NaBi (P4/mmm)
functional: vdW-DF2
unit cell volume (Z = 1): 62.95 Å³

γ-InSe (No. 160)
functional: vdW-DF3-opt2
cell volume (hexagonal axes): 354.2 Å³
number of atoms in the cell: 12
volume per atom: 29.52 Å³

MoGeSi (No. 107)
functional: MACE-MPA-0 (machine-learned potential)
unit cell volume: 86.85 Å³
number of atoms in the cell: 6
volume per atom: 14.48 Å³

Rb4Sr3Bi(CO3)4SF3 (Pmm2)
functional: rev-vdW-DF2
unit cell volume (28 atoms): 485.8 Å³

Nb4B7C (P-6m2)
functional: DFT-PBEsol
conventional cell volume (Z = 1): 114.4 Å³
volume per atom: 9.534 Å³

Mg2HgZnSe4 (magnesium mercury zinc selenide) (No. 121)
functional: HISS+SOC
unit-cell volume: 412.4 Å³
number of formula units Z: 2

ZnAgSb (zinc silver antimonide) (No. 216)
functional: DFT (LDA)
volume of the unit cell (Z = 4): 247.7 Å³
volume per atom: 20.64 Å³

NbVBC (No. 63)
functional: DFT-r2SCAN
unit-cell volume (Z = 4): 164.3 Å³
volume per atom: 10.27 Å³

Hf3ZrO8 (hafnium zirconium oxide) (No. 115)
functional: SevenNet-0 (machine-learned potential)
unit-cell volume: 136.6 Å³
number of formula units Z: 1

Na2ZnO2 (sodium zinc oxide) (No. 139)
functional: DFT-r2SCAN
unit-cell volume (10 atoms): 140.9 Å³
volume per atom: 14.09 Å³

AuIn2GaO5 (gold indium gallium oxide) (No. 160)
functional: DFT-r2SCAN
conventional cell volume (hexagonal axes, 27 atoms): 349.4 Å³

intermetallic BaMgRhAl2 (No. 123)
functional: DFT-r2SCAN
unit cell volume: 118.0 Å³
number of atoms in the cell: 5
volume per atom: 23.59 Å³

K2S (potassium sulfide) (No. 194)
functional: DFT-PBEsol
volume of the unit cell (6 atoms): 164.2 Å³
volume per atom: 27.37 Å³

PtZnAl4 (I422)
functional: DFT (LDA)
unit-cell volume: 186.4 Å³
number of formula units Z: 2

Y5Sc3O4 (C2)
functional: DFT-r2SCAN
cell volume V (24 atoms): 443.9 Å³

NaLiPbGeCl6 (No. 146)
functional: DFT-PBEsol
volume of the unit cell (hexagonal axes, Z = 3): 760.0 Å³

Sc6RhP2 (scandium rhodium phosphide) (No. 189)
functional: DFT-r2SCAN
volume of the unit cell (9 atoms): 173.2 Å³
volume per atom: 19.25 Å³

Sb3S2 (No. 166)
functional: DFT-PBEsol
cell volume (hexagonal axes, Z = 3): 372.8 Å³

RbCuCaS2 (rubidium copper calcium sulfide) (No. 67)
functional: TM
volume of the unit cell (Z = 4): 552.0 Å³

NaBaUN3 (sodium barium uranium nitride) (No. 15)
functional: DFT-r2SCAN
unit cell volume (Z = 4): 429.4 Å³

intermetallic WRh4 (No. 139)
functional: MACE-MPA-0 (machine-learned potential)
unit cell volume (Z = 2): 145.3 Å³

Ca2PbZrO6 (calcium lead zirconium oxide) (No. 148)
functional: DFT-r2SCAN
unit cell volume (hexagonal axes): 843.0 Å³
number of atoms in the cell: 60

Cr2CGe MAX phase (No. 194)
functional: rSCAN
cell volume: 87.87 Å³
number of atoms in the cell: 8

Li2CdPbBr6 (lithium cadmium lead bromide) (No. 146)
functional: PET-OMat-S (machine-learned potential)
conventional cell volume (hexagonal axes, 30 atoms): 866.0 Å³

Li4Ca3Si2N6 (No. 2)
functional: DFT-r2SCAN
volume of the conventional unit cell (15 atoms): 166.2 Å³

Pd3Te2 (palladium telluride) (No. 63)
functional: r2SCAN+rVV10
volume of the unit cell (20 atoms): 391.8 Å³

BaFCl (No. 216)
functional: DFT (LDA)
unit-cell volume (12 atoms): 302.4 Å³

BrI (No. 63)
functional: vdW-DF
cell volume: 345.3 Å³
number of atoms in the cell: 8

CdZnS2 (cadmium zinc sulfide) (No. 122)
functional: mBEEF
cell volume V (16 atoms): 361.7 Å³

MgZrSe3 (magnesium zirconium selenide) (No. 70)
functional: r2SCAN+rVV10
volume of the unit cell: 1926 Å³
number of formula units Z: 16

In5GaAl2N2P6 (Cm)
functional: GFN1-xTB (tight binding)
volume of the conventional unit cell (32 atoms): 711.7 Å³

Fr2Au2SeS (No. 38)
functional: PET-MAD-S 1.6 (machine-learned potential)
remark: doubtful: it relaxed to a cell whose proportions differ from the given one's by over 8%
unit cell volume: 449.3 Å³
number of formula units Z: 2